First-principles data

With r²SCAN, we obtain for Sn6PdY2 (space group Cmmm) a main component Vzz of the EFG tensor at Y of 0.88 ×10²¹ V/m², an yttrium electric field gradient (EFG) asymmetry parameter of 0.14, a main component Vzz of the EFG tensor at Pd of 0.61 ×10²¹ V/m², a palladium electric field gradient (EFG) asymmetry parameter of 0.91, an absolute value of the nuclear quadrupole coupling constant of palladium of 9.68 MHz and a highest Pd NQR frequency of 2.60 MHz.
With r²SCAN, we obtain for TcCs2H9 (space group P-62m) a heat of formation of -0.28 eV/atom.
With r2SCAN+rVV10, we obtain for InCuGeSe4 (space group I-4) a main component Vzz of the EFG tensor at Cu of 0.105 ×10²¹ V/m², a copper electric field gradient (EFG) asymmetry parameter of 0.00, an absolute value of the nuclear quadrupole coupling constant of copper of 0.558 MHz, a highest Cu NQR frequency of 0.279 MHz, a main component Vzz of the EFG tensor at In of 0.56 ×10²¹ V/m² and an indium electric field gradient (EFG) asymmetry parameter of 0.00.
With r2SCAN+rVV10 shifted to the HSE06 gap, we obtain for AlGaSr2Se5 (space group Cmc2_1) a calculated absorption threshold measured from the band-gap energy of 0.29 eV, a direct optical absorption onset E_onset at 10 μm⁻¹ of 3.52 eV, an absorption coefficient at 589 nm from direct transitions of 0.00 per μm and a theoretical maximum power conversion efficiency of a 0.5 μm thick solar cell from direct absorption of 12.0 %.
Calculations on LiMoO6P (space group Pbcn) with r²SCAN yield a convex hull distance ΔE_hull of 0.0 meV per atom, a crystal binding energy relative to isolated atoms of 5.37 eV/atom and a crystal density of 3.18 g/cc.
With r²SCAN, we obtain for SmBi2O4Cl (space group P4/mmm) (at 600 K) a median vg of heat-carrying phonons along the κ_max direction of 2.0 km s⁻¹ and a median phonon lifetime (heat-carrying modes, κ_max direction) of 5.5 ps.
With r²SCAN, we obtain for spinel titanium disulphide a CIELAB lightness L* of 66, a CIELAB a* of 12, a color parameter b* of 14 and a chroma C* of 18.
With r²SCAN, we obtain for Ti3Y2B2 (space group Cm) a heat of formation of -0.44 eV/atom.
With r2SCAN+rVV10, we obtain for HgNaFrTe2 (space group Cmme) an average volume per atom of 39.5 A^3/atom.
Calculations on the (001) surface of Ba3SrSc2Ta2O12 (space group P42/mcm) with r²SCAN yield a surface energy σ of 1.23 J m⁻².
With r²SCAN, we obtain for FeMnLaGe2 (space group I-4m2) a K0 of 86 GPa.
With r²SCAN, we obtain for Au4Ca3Sr2 (space group P2_1/c) a calculated energy gap of 0.00 eV.